Computed values

Q: What does rev-vdW-DF2 give for GePSe [C2/m]?
A: The volume per atom is 23.5 Å3/atom.

Task: estimate the r²SCAN+rVV10 with HSE06 band edges result for a H monovacancy in C8H7KO2S [P2_1/c, no. 14] (site 4e at 0.34 0.21 0.29, in equilibrium with the phases into which the crystal would decompose).
Answer: ΔH_f (E_F = E_VBM + E_g/2) 1.76 eV

Q: What does r²SCAN with spin–orbit coupling give for KTlF4 [P3_1, no. 144]?
A: The SOC-induced valence-band spin splitting is 8 meV, the k-linear spin-splitting coefficient of the valence band is 0.06 eV Å and the CB spin splitting is 0.00 meV.

Task: estimate the r²SCAN+U+rVV10 result for FeInO2Cl2 [Pmm2, no. 25].
Answer: net magnetic moment μ 0.00 Bohr magnetons per atom

Task: estimate the r²SCAN+rVV10 result for C5H3Cl2N [Fmm2, no. 42].
Answer: volume per atom 13.3 Å3/atom

Q: What does r²SCAN+rVV10 with HSE06 band edges give for Sr vacancy in Rb2SrThS4 [P2/m] (remark: further charges may be stable)?
A: The (+3/+2) thermodynamic transition level above the valence band edge is 0.23 eV, the (+3/+2) thermodynamic transition level below the conduction band edge is 2.97 eV, the (−1/−2) thermodynamic transition level above the valence band edge is 1.41 eV and the (−1/−2) thermodynamic transition level below the conduction band edge is 1.79 eV.

Task: estimate the PET-OMat-S (machine-learned potential) result for ZnBiS2I [C2/m].
Answer: Hill-averaged shear modulus G_H 15.22 GPa, aggregate Young's modulus Y (VRH) 37.46 GPa, Poisson's ratio (Voigt–Reuss–Hill average) 0.231, polycrystalline longitudinal sound velocity 2.705 km/s, transverse wave speed c_T in a polycrystalline solid 1.601 km/s and elastic Debye temperature θ_D 178.1 K

Task: estimate the r²SCAN+rVV10 with HSE06 band edges result for a N-on-Se substitution in B1 calcium selenide.
Answer: (0/−1) thermodynamic transition level above the valence band edge 0.85 eV and (0/−1) thermodynamic transition level below the conduction band edge 2.12 eV

Task: estimate the r²SCAN with HSE06 band edges result for an Y3Ge5 contact on Ga2AsSb (110) (remark: this method failed a lab check: a barrier's change between two contacts on one III–V crystal; this method failed a lab check: a barrier's change between two nitrides or other such compounds on Si or Ge).
Answer: n-type Schottky barrier height -0.11 eV and p-type Schottky barrier height 0.52 eV

Task: estimate the r2SCAN result for YNiSi3 [I4mm, no. 107].
Answer: CIE 1976 lightness 80, a* coordinate in CIELAB color space 1, colour coordinate b* -1 and chroma (C*_ab) 1

Q: What does r2SCAN give for RbBaLuTeO6 [F-43m, no. 216]?
A: The modulus of rigidity is 93 GPa and the elastic modulus is 229 GPa.

Q: What does PBEsol give for BaLaFe2O6 [P4/mmm, no. 123]?
A: The calculated bandgap is 0.00 eV.

Q: What does optB86b-vdW give for beta-gold monoselenide?
A: The net magnetic moment μ is 0.00 Bohr magnetons per atom.

Task: estimate the r2SCAN result for Pd4AuSe [C2/c, no. 15].
Answer: ε_2^inter(0.5 eV) 83, ε_2^inter(0.75 eV) 56, ε_2^inter(1 eV) 41, ε_2^inter(1.25 eV) 33, ε_2^inter(1.5 eV) 27 and ε_2^inter(2 eV) 19

Q: What does r2SCAN give for Ba2HfIrO6 [Fm-3m, no. 225]?
A: The ε_1 at 633 nm is 4.6 and the imaginary permittivity ε″ at 633 nm is 0.06.

Task: estimate the r²SCAN+rVV10 result for Sr2AuP [P2_1/m, no. 11].
Answer: band gap pressure coefficient -44.2 meV/GPa, calculated volume deformation potential of the band gap a_V 2.13 eV, calculated direct-gap volume deformation potential a_V 2.10 eV and modulus of hydrostatic compression 48.2 GPa

Q: What does r²SCAN+rVV10 give for BiGa2AlSe6 [C2/c, no. 15]?
A: The single-layer ionization energy (IE) is 6.06 eV, the electron affinity (EA) of a single layer is 4.16 eV, the single-layer thickness (outermost atoms, center to center) is 3.26 Å, the interlayer spacing in the crystal is 6.30 Å and the shortest interlayer contact distance d_min is 3.70 Å.

Q: What does r2SCAN give for Mo2Ga2C [P6_3/mmc, no. 194]?
A: The principal EFG component V_zz at the Mo site is -4.15 ×10²¹ V/m², the asymmetry parameter of the electric field gradient at Mo is 0.00, the Mo quadrupolar coupling magnitude is 2.21 MHz, the highest Mo NQR frequency is 0.662 MHz, the principal EFG component V_zz at the Ga site is -14.4 ×10²¹ V/m² and the asymmetry parameter of the electric field gradient at Ga is 0.00.

Q: What does r2SCAN give for TiVGaC [P-3m1, no. 164]?
A: The unscreened free-carrier plasma energy ħω_p is 2.67 eV, the smallest principal value of unscreened ħω_p is 2.49 eV, the lowest plasmon frequency is 17.44 eV, the solar-weighted absorptance of an optically thick sample is 47 %, the luminous transmittance T_lum for a 10 nm thin film is 21 % and the spectral extent of optical hyperbolicity is 0.00 eV.

Q: What does r2SCAN give for Rh7Ir2 [P-31m, no. 162]?
A: The ε_2^inter(3 eV) is 16 and the ε_2^inter(5 eV) is 4.0.

Q: What does r2SCAN give for Na3Cu3P2 [R-3m]?
A: The shortest Cu–P bond length is 2.24 Å, the shortest Na–P bond length is 2.91 Å and the shortest Na–Na bond length is 3.30 Å.

Q: What does rVV10 give for C2ZnN2Se2 [C2/m, no. 12] (at 0.5 GPa)?
A: The volume per atom is 18.6 Å3/atom.

Q: What does r²SCAN with HSE06 band edges give for interstitial F in barium hexafluorozirconate [Cmme, no. 67] (in the growth that favours it most)?
A: The ΔH_f (E_F = E_VBM + E_g/2) is -0.28 eV.

Task: estimate the AMSET without the carriers' screening of phonons (r²SCAN's bands fitted to HSE06's, with spin-orbit coupling) result for copper vanadium selenide [P-43m, no. 215] (temperature: 300, bands: hse06, carriers: electrons, doping: 19).
Answer: μ_e (AMSET, 300 K) 30 cm² V⁻¹ s⁻¹, electron drift mobility along the second-best axis at T = 300 K from AMSET 30 cm² V⁻¹ s⁻¹, Fröhlich scattering fraction for electrons in the impurity-free crystal at 300 K 71 %, Fröhlich scattering rate for electrons in the pristine material at 300 K 19.3 per ps, μ_e (n = 10¹⁹ cm⁻³, 300 K, AMSET) 13 cm² V⁻¹ s⁻¹ and AMSET n-type conductivity at 300 K for n = 10¹⁹ cm⁻³ 21 S/cm

Q: What does HSE06 give for LiBaPrO3 [P2_1/m, no. 11] (remark: 4f levels left out)?
A: The calculated smallest valence-to-conduction band separation at the same k-point is 4.16 eV.

Task: estimate the r²SCAN+rVV10 result for UHBrCl [R3m, no. 160].
Answer: energy offset ΔE to the next same-spin valence band 0.00 eV

Task: estimate the DD-RSH-CAM result for interstitial Ca in double perovskite calcium orthotellurate (remark: further charges may be stable).
Answer: (+2/0) thermodynamic transition level above the valence band edge 5.16 eV and (+2/0) thermodynamic transition level below the conduction band edge 2.12 eV

Q: What does r²SCAN+rVV10 give for Nb5S2 [I4/mmm, no. 139] (remark: metallic, and in good metals electrons carry most of the heat)?
A: The ratio of bulk to shear moduli (K/G) is 3.18, the longitudinal sound velocity v_L is 4.63 km/s, the transverse sound velocity is 2.18 km/s, the mean acoustic wave velocity is 2.45 km/s, the θ_D is 283 K and the minimum lattice thermal conductivity κ_min is 0.75 W m⁻¹ K⁻¹.

Q: What does r2SCAN give for Ca2LaAgF8 [I4/mmm]?
A: The one-dimensional rms displacement of Ag atoms at 0 K is 0.044 Å, the one-dimensional rms displacement of Ca atoms at 0 K is 0.048 Å, the one-dimensional rms displacement of La atoms at 0 K is 0.034 Å and the one-dimensional rms displacement of F atoms at 0 K is 0.064 Å.

Task: estimate the r²SCAN+rVV10 result for SrLuCuTeSe2 [Cmcm].
Answer: shortest Cu–Se bond length 2.45 Å, shortest Cu–Te bond length 2.61 Å, shortest Lu–Se bond length 2.82 Å and shortest Sr–Se bond length 3.14 Å

Task: estimate the r²SCAN+rVV10 result for trigonal CaCd2As2 (10-11) on tetragonal AlInP2 (100) [zincblende (110)].
Answer: work of separation per unit area 0.576 J m-2, d_min (film–substrate) 2.49 Å and interface dipole potential step ΔV -0.887 eV

Q: What does r2SCAN give for Pd3ZnB [Cc, no. 9]?
A: The plasma frequency ω_p is 4.21 eV, the rms Fermi velocity ⟨v_F²⟩^(1/2) is 6.89 ×10⁵ m/s, the ρλ is 20.4 ×10⁻¹⁶ Ω m², the minimum plasma energy ħω_p is 3.67 eV, the largest principal plasma frequency is 4.99 eV and the ρλ product along the best axis is 15.4 ×10⁻¹⁶ Ω m².